{"formula": "KTP-type potassium germanyl phosphate", "case": "arsenic incorporated on the germanium sublattice (AsGe), at (0.25, 0.75, 0.81), Wyckoff 4a", "xc": "r2SCAN with HSE06 band edges", "remark": "further charges may be stable", "zero phonon line (hole capture at charge -1) [eV]": 3.77, "relaxation energy (hole capture at charge -1) [eV]": 1.33, "mean phonon energy (hole capture at charge -1) [meV]": 77, "lower bound on the Huang Rhys factor (hole capture at charge -1)": 17.2, "classical barrier to nonradiative capture (hole capture at charge -1) [eV]": 1.11, "emission peak if radiative (hole capture at charge -1) [eV]": 2.43}
{"formula": "CaAl2Ge2O8", "sg": "P-3", "case": "at 300 K", "xc": "DFT (r2SCAN)", "lattice thermal conductivity (a) [W/(m K)]": 7.1, "lattice thermal conductivity (b) [W/(m K)]": 7.1, "lattice thermal conductivity (c) [W/(m K)]": 4.9}
{"formula": "Nb4 Ti1 (111) surface", "sg": "Fmmm", "case": "a half-occupied layer of Ti termination above Nb", "xc": "DFT (r2SCAN)", "moment within spheres of topmost atoms (Ti) [μB]": 0.90}
{"formula": "CuCrRhSe4", "sg": "Imma", "xc": "DFT (r2SCAN)", "mean Bader charge (Cu) [e]": 0.48, "mean Bader charge (Cr) [e]": 1.23, "mean Bader charge (Rh) [e]": 0.36, "mean Bader charge (Se) [e]": -0.52}